formula & space group & system & method & remark & result \\
\hline
BiNbO$_4$ (bismuth orthoniobate) & C2/c, #15 & - & r2SCAN meta-GGA & - & enthalpy of formation -2.29 eV/atom \\
Fe$_2$CoIr$_9$ & P4/mmm, #123 & - & r2SCAN meta-GGA & - & electric field gradient V$_{zz}$ at Fe -0.58 ×10²¹ V/m²; electric field gradient asymmetry η at the iron nucleus 0.00; electric field gradient V$_{zz}$ at Co -2.12 ×10²¹ V/m²; electric field gradient asymmetry η at the cobalt nucleus 0.00; magnitude of the Co quadrupole coupling constant 21.5 MHz; Co NQR frequency ν$_{NQR}$ (highest line) 4.60 MHz \\
SrZnOS (strontium zinc oxysulfide) & Pca2$_1$, #29 & - & r2SCAN meta-GGA & - & electric field gradient V$_{zz}$ at S 4.76 ×10²¹ V/m²; electric field gradient asymmetry η at the sulfur nucleus 0.41; magnitude of the S quadrupole coupling constant 7.98 MHz; S NQR frequency ν$_{NQR}$ (highest line) 4.10 MHz \\
rock-salt BaO & Fm-3m & K on Ba's site & r²SCAN with HSE06 band edges & further charges may be stable & number of unpaired spins in charge state 0 1; number of unpaired spins in charge state -1 0.00 \\